Simulation summary

[r2SCAN] In0.625Mn0.375N (P6_3mc, no. 186), random mixed crystal: average magnitude of the local Mn spin moment (atomic spheres) = 3.08 μ_B
[r2SCAN] CoCuMnSn (Fm-3m), random alloy: average magnitude of the local Co spin moment (atomic spheres) = 1.47 μ_B, average magnitude of the local Mn spin moment (atomic spheres) = 3.74 μ_B
[r2SCAN] Cu2Zn0.5Fe0.5SiS4 (Pmn2_1, no. 31), random mixed crystal: average magnitude of the local Fe spin moment (atomic spheres) = 3.21 μ_B
[r2SCAN] Mn0.25Hf0.75CoGe (Pnma, no. 62), random mixed crystal: average magnitude of the local Mn spin moment (atomic spheres) = 3.84 μ_B, average magnitude of the local Co spin moment (atomic spheres) = 0.93 μ_B
[r2SCAN+U] CaV0.625Ti0.375O3 (Pnma, no. 62), random mixed crystal: average magnitude of the local V spin moment (atomic spheres) = 0.75 μ_B
[r2SCAN] (Ba0.35Sr0.65)2CuO3 (Immm, no. 71), random mixed crystal: average magnitude of the local Cu spin moment (atomic spheres) = 0.44 μ_B
[r2SCAN] HfRh0.733Co0.267 (Pm-3m), random alloy: average magnitude of the local Rh spin moment (atomic spheres) = 0.08 μ_B, average magnitude of the local Co spin moment (atomic spheres) = 1.64 μ_B